Compound	Space group	Case	Functional	Remark	Result
Ba6Nb2O11	P1	holes	HSE06+SOC	The holes are so heavy that they may hop rather than move in bands, which the calculation assumes	Seebeck coefficient (1e+18 cm⁻³ doping, 600 K) 766 uV/K; Seebeck coefficient (1e+19 cm⁻³ doping, 600 K) 568 uV/K; Seebeck coefficient (1e+20 cm⁻³ doping, 600 K) 369 uV/K; Seebeck coefficient (1e+21 cm⁻³ doping, 600 K) 162 uV/K
chromium nitride(101) slab	Immm	N-terminated, with Cr beneath	r²SCAN	-	N surface-atom displacement along the outward normal, referenced to the slab center -0.26 Å
RbLaO2	R-3m	-	r²SCANh, of the electrons alone, at long wavelengths	-	birefringence Δn 0.140; index of refraction 1.846
In4TeS3	Pm	-	WC	doubtful: it includes the strain energy of another functional's geometry	mixing energy relative to InS and InTe in the Pnnm structure 33.84 meV/atom